First-principles data

ScZrPt6 (R-3m) by r²SCAN => cell volume (hexagonal axes, Z = 6) 768.0 Å³
Sr2SnSe5 (P2_12_12) by rVV10 => cell volume 1798 Å³, number of formula units Z 8